Within r2SCAN with spin–orbit coupling, conduction electrons in SrHfF6 (space group P2_1/c) is found to have a maximum PF/τ at 300 K of 1.4 ×10¹⁰ W/(m K² s) and a maximum PF/τ at 600 K of 2.9 ×10¹⁰ W/(m K² s).
Within r2SCAN with spin–orbit coupling, p-type conduction in K2NiF4-type Ca2GeO4 (space group I4/mmm) is found to have a maximum PF/τ at 300 K of 14 ×10¹⁰ W/(m K² s), a maximum PF/τ at 600 K of 31 ×10¹⁰ W/(m K² s) and a maximum PF/τ at 900 K of 44 ×10¹⁰ W/(m K² s).
Electrons in ZnGe(PO4)2 (space group C2/m) was studied in r2SCAN with spin–orbit coupling, where its maximum PF/τ at 300 K equals 2.8 ×10¹⁰ W/(m K² s), its maximum PF/τ at 600 K equals 7.7 ×10¹⁰ W/(m K² s) and its maximum PF/τ at 900 K equals 14 ×10¹⁰ W/(m K² s).
P-type conduction in cubic BaCl2 (space group Fm-3m) was studied in r2SCAN with spin–orbit coupling, where its maximum PF/τ at 300 K equals 50 ×10¹⁰ W/(m K² s), its maximum PF/τ at 600 K equals 80 ×10¹⁰ W/(m K² s) and its maximum PF/τ at 900 K equals 90 ×10¹⁰ W/(m K² s).
Within r2SCAN with spin–orbit coupling, p-type conduction in LiGaSi (space group F-43m) (remark: The undoped crystal's own electrons and holes change the coefficient by 10 μV/K or more up to 10¹⁹ per cm³ at 600 K and up to 10²⁰ at 900 K, and the second set's often at heavier doping and lower temperature too. Those values hang on the gap, and on giving electrons and holes the same relaxation time. r2SCAN usually makes a gap too narrow. HSE06 gives these bands a gap of 0.54 eV) is found to have a maximum PF/τ at 300 K of 16 ×10¹⁰ W/(m K² s), a maximum PF/τ at 600 K of 43 ×10¹⁰ W/(m K² s) and a maximum PF/τ at 900 K of 72 ×10¹⁰ W/(m K² s).
Within HSE06 with spin–orbit coupling, conduction electrons in Cs2NiF6 (space group Fm-3m) (remark: The electrons are so heavy that they may hop rather than move in bands, which the calculation assumes) is found to have a maximum PF/τ at 300 K of 10 ×10¹⁰ W/(m K² s), a maximum PF/τ at 600 K of 8.6 ×10¹⁰ W/(m K² s) and a maximum PF/τ at 900 K of 6.5 ×10¹⁰ W/(m K² s).
Conduction electrons in Ag2CdGeO4 (space group I-4) was studied in HSE06 with spin–orbit coupling, where its maximum PF/τ at 300 K equals 2.2 ×10¹⁰ W/(m K² s), its maximum PF/τ at 600 K equals 6.0 ×10¹⁰ W/(m K² s) and its maximum PF/τ at 900 K equals 11 ×10¹⁰ W/(m K² s).
Conduction electrons in Nd4O4Se3 (space group Amm2) was studied in HSE06, where its maximum PF/τ at 300 K equals 14 ×10¹⁰ W/(m K² s), its maximum PF/τ at 600 K equals 42 ×10¹⁰ W/(m K² s) and its maximum PF/τ at 900 K equals 71 ×10¹⁰ W/(m K² s).
Conduction electrons in SrCuTeF (space group P4/nmm) was studied in r2SCAN with spin–orbit coupling, where its maximum PF/τ at 300 K equals 3.8 ×10¹⁰ W/(m K² s), its maximum PF/τ at 600 K equals 18 ×10¹⁰ W/(m K² s) and its maximum PF/τ at 900 K equals 43 ×10¹⁰ W/(m K² s).
Within HSE06 with spin–orbit coupling, p-type conduction in LiH4IO6·H2O (space group P-1) is found to have a maximum PF/τ at 300 K of 8.4 ×10¹⁰ W/(m K² s), a maximum PF/τ at 600 K of 12 ×10¹⁰ W/(m K² s) and a maximum PF/τ at 900 K of 13 ×10¹⁰ W/(m K² s).
Within r2SCAN with spin–orbit coupling, electrons in Hf2Ni2GaBi (space group I-42d) (remark: The undoped crystal's own electrons and holes change the coefficient by 10 μV/K or more up to 10¹⁹ per cm³ at 600 K and up to 10²⁰ at 900 K, and the second set's often at heavier doping and lower temperature too. Those values hang on the gap, and on giving electrons and holes the same relaxation time. HSE06 gives these bands a gap of 0.42 eV) is found to have a maximum PF/τ at 300 K of 13 ×10¹⁰ W/(m K² s), a maximum PF/τ at 600 K of 34 ×10¹⁰ W/(m K² s) and a maximum PF/τ at 900 K of 61 ×10¹⁰ W/(m K² s).
Within HSE06 with spin–orbit coupling, electrons in ScNbCo2Bi2 (space group Pmn21) is found to have a maximum PF/τ at 300 K of 15 ×10¹⁰ W/(m K² s), a maximum PF/τ at 600 K of 36 ×10¹⁰ W/(m K² s) and a maximum PF/τ at 900 K of 54 ×10¹⁰ W/(m K² s).
Electrons in BaLaAlO4 (space group P212121) was studied in r2SCAN with spin–orbit coupling, where its maximum PF/τ at 300 K equals 7.0 ×10¹⁰ W/(m K² s), its maximum PF/τ at 600 K equals 14 ×10¹⁰ W/(m K² s) and its maximum PF/τ at 900 K equals 16 ×10¹⁰ W/(m K² s).
Within HSE06 with spin–orbit coupling, electrons in HgSnSe (space group P3m1) is found to have a maximum PF/τ at 300 K of 13 ×10¹⁰ W/(m K² s), a maximum PF/τ at 600 K of 45 ×10¹⁰ W/(m K² s) and a maximum PF/τ at 900 K of 81 ×10¹⁰ W/(m K² s).
Holes in ilmenite-type TiSnO3 (space group R-3) was studied in r2SCAN with spin–orbit coupling, where its maximum PF/τ at 300 K equals 2.8 ×10¹⁰ W/(m K² s), its maximum PF/τ at 600 K equals 7.7 ×10¹⁰ W/(m K² s) and its maximum PF/τ at 900 K equals 14 ×10¹⁰ W/(m K² s).
Within HSE06 with spin–orbit coupling, p-type conduction in Mg2AlTaN4 (space group Pmn2_1) is found to have a maximum PF/τ at 300 K of 16 ×10¹⁰ W/(m K² s), a maximum PF/τ at 600 K of 35 ×10¹⁰ W/(m K² s) and a maximum PF/τ at 900 K of 43 ×10¹⁰ W/(m K² s).
Holes in Sr2HfZrO6 (space group Fm-3m) was studied in HSE06 with spin–orbit coupling, where its maximum PF/τ at 300 K equals 33 ×10¹⁰ W/(m K² s), its maximum PF/τ at 600 K equals 67 ×10¹⁰ W/(m K² s) and its maximum PF/τ at 900 K equals 90 ×10¹⁰ W/(m K² s).
Within HSE06 with spin–orbit coupling, conduction electrons in Ge8Se7S (space group P-1) is found to have a maximum PF/τ at 300 K of 27 ×10¹⁰ W/(m K² s), a maximum PF/τ at 600 K of 50 ×10¹⁰ W/(m K² s) and a maximum PF/τ at 900 K of 64 ×10¹⁰ W/(m K² s).
Conduction electrons in WO3 (space group Im-3) was studied in HSE06 with spin–orbit coupling, where its highest power factor normalised by the relaxation time at 300 K with a Seebeck coefficient of magnitude no less than 100 microvolts per K equals 12 ×10¹⁰ W/(m K² s).
Conduction electrons in Y3AlO6 (space group R-3) was studied in HSE06 with spin–orbit coupling, where its maximum PF/τ at 300 K equals 27 ×10¹⁰ W/(m K² s), its maximum PF/τ at 600 K equals 42 ×10¹⁰ W/(m K² s) and its maximum PF/τ at 900 K equals 47 ×10¹⁰ W/(m K² s).
Within r2SCAN with spin–orbit coupling, conduction electrons in ZnSnP2 (space group P-4m2) (remark: The undoped crystal's own electrons and holes change the coefficient by 10 μV/K or more up to 10¹⁸ per cm³ at 900 K, and the second set's often at heavier doping and lower temperature too. Those values hang on the gap, and on giving electrons and holes the same relaxation time. r2SCAN usually makes a gap too narrow. HSE06 gives these bands a gap of 1.27 eV) is found to have a highest power factor normalised by the relaxation time at 300 K with a Seebeck coefficient of magnitude no less than 100 microvolts per K of 4.6 ×10¹⁰ W/(m K² s), a highest power factor normalised by the relaxation time at 600 K with a Seebeck coefficient of magnitude no less than 100 microvolts per K of 14 ×10¹⁰ W/(m K² s) and a highest power factor normalised by the relaxation time at 900 K with a Seebeck coefficient of magnitude no less than 100 microvolts per K of 42 ×10¹⁰ W/(m K² s).
Within r2SCAN with spin–orbit coupling, conduction electrons in BiB2O4F (space group P3_2) is found to have a maximum PF/τ at 300 K of 6.6 ×10¹⁰ W/(m K² s), a maximum PF/τ at 600 K of 7.7 ×10¹⁰ W/(m K² s) and a maximum PF/τ at 900 K of 8.2 ×10¹⁰ W/(m K² s).
Holes in BaTa2O6 (space group Pmma) was studied in r2SCAN with spin–orbit coupling, where its maximum PF/τ at 300 K equals 18 ×10¹⁰ W/(m K² s), its maximum PF/τ at 600 K equals 30 ×10¹⁰ W/(m K² s) and its maximum PF/τ at 900 K equals 40 ×10¹⁰ W/(m K² s).
Within r2SCAN with spin–orbit coupling, p-type conduction in AgZnPS4 (space group I-4) is found to have a maximum PF/τ at 300 K of 15 ×10¹⁰ W/(m K² s), a maximum PF/τ at 600 K of 37 ×10¹⁰ W/(m K² s) and a maximum PF/τ at 900 K of 46 ×10¹⁰ W/(m K² s).